Calculated properties

Calculations on Br2CsH (space group #64) with r2SCAN+rVV10 yield a cell volume of 578.4 Å³ and a number of atoms in the cell of 16.
Calculations on HfTaSi (space group Pnma) with AM05 yield a cell volume of 206.1 Å³ and a number of formula units Z of 4.
Calculations on CCr2O4Ti2Zr (space group #44) with r²SCAN (remark: doubtful) yield a cell volume (Z = 2) of 206.7 Å³.
Calculations on CdTe2Zn (space group #156) with Stillinger-Weber (force field) yield a cell volume of 496.4 Å³, a number of formula units Z of 4 and a volume per atom of 31.02 Å³.
Calculations on MgO4Zn3 (space group #38) with PET-MAD-S 1.6 (machine-learned potential) yield a cell volume of 197.1 Å³ and a number of formula units Z of 2.
With LDA, we obtain for Cl2I2MnNi (space group #8) a cell volume of 274.7 Å³ and a number of formula units Z of 2.
Calculations on GeSi5 (space group #119) with GGA-PBEsol yield a cell volume of 245.4 Å³ and a number of formula units Z of 2.
Calculations on LaCo3O6 (space group C2/m) with r2SCAN+U yield a cell volume of 231.8 Å³ and a number of formula units Z of 2.
With r²SCAN, we obtain for Na7Bi3Nb4O21 (space group R3) a cell volume (hexagonal axes) of 2835 Å³ and a number of formula units Z of 6.
Calculations on HfZrNb2Si2 (space group I4mm) with GGA-PBEsol yield a cell volume of 209.8 Å³, a number of atoms in the cell of 12 and a volume per atom of 17.48 Å³.
With MN15, we obtain for AcLuNa2Se4 (space group #10) (remark: doubtful: the cell isn't fully relaxed) a cell volume (8 atoms) of 218.8 Å³ and a volume per atom of 27.35 Å³.
Calculations on Ge3Sn2Te5 (space group #166) with PET-OMat-S (machine-learned potential) yield a cell volume (hexagonal axes) of 878.6 Å³ and a number of formula units Z of 3.
Calculations on ordered InTe0.5S0.5 (space group #166) with r²SCAN yield a cell volume (hexagonal axes) of 314.3 Å³ and a number of atoms in the cell of 12.
With r²SCAN, we obtain for W2Nb2CN (space group P3m1) a cell volume of 78.80 Å³ and a number of atoms in the cell of 6.
Calculations on Au6SnZn8 (space group #148) with r²SCAN yield a cell volume (hexagonal axes, 45 atoms) of 804.2 Å³ and a volume per atom of 17.87 Å³.
With GGA-PBE, we obtain for Ga8S3Se2Te3 (space group #99) a cell volume of 390.2 Å³ and a number of formula units Z of 1.
With r²SCAN, we obtain for arcanite (K2O4S) a cell volume of 429.8 Å³ and a number of formula units Z of 4.
Calculations on PbSe (space group Cmcm) with GFN1-xTB (tight binding) (remark: doubtful: it relaxed to a cell whose proportions differ from the given one's by over 8%) yield a cell volume of 207.4 Å³ and a number of formula units Z of 4.
With EAM (force field), we obtain for CoPt (space group #164) a cell volume of 52.13 Å³ and a number of formula units Z of 2.
Calculations on Mg2O3V (space group #72) with r2SCAN+U yield a cell volume of 459.8 Å³ and a number of atoms in the cell of 48.
With LDA, we obtain for AgAl4CoRu2 (space group #166) a cell volume (hexagonal axes, Z = 3) of 310.7 Å³ and a volume per atom of 12.95 Å³.
With PET-OMAD-S+D3(BJ) (machine-learned potential), we obtain for GaInSe2 (space group #164) a cell volume of 201.4 Å³ and a number of formula units Z of 2.
Calculations on Li4Zr3O8 (space group P2/c) with r²SCAN yield a cell volume (Z = 2) of 324.6 Å³.
Calculations on NbVAu2Al2 (space group C2/m) with r²SCAN yield a cell volume of 194.2 Å³, a number of atoms in the cell of 12 and a volume per atom of 16.18 Å³.
With GGA-PBEsol, we obtain for rhombohedral BiAlO3 (space group R3c) a cell volume (hexagonal axes, 30 atoms) of 329.2 Å³ and a volume per atom of 10.97 Å³.
With MACE-MPA-0 (machine-learned potential), we obtain for YbSi (space group Cmcm) a cell volume (Z = 4) of 181.6 Å³.
With HSEsol, we obtain for Ag2Se4SrZr (space group #23) a cell volume (16 atoms) of 419.0 Å³.
With r²SCAN, we obtain for TiNbAlB6 (space group P-6m2) a cell volume (Z = 1) of 78.12 Å³.
Calculations on H2Pd4Sc (space group #87) with r²SCAN yield a cell volume of 171.9 Å³, a number of formula units Z of 2 and a volume per atom of 12.28 Å³.
Calculations on Mg4SSe3 (space group #38) with PET-OMAD-S (machine-learned potential) yield a cell volume of 403.2 Å³ and a number of formula units Z of 2.
Calculations on BiNa3S3 (space group #161) with GGA-PBE yield a cell volume (hexagonal axes) of 986.6 Å³ and a number of atoms in the cell of 42.
With r2SCAN+D3(BJ), we obtain for In3S2Se2 (space group #12) a cell volume (Z = 2) of 328.7 Å³.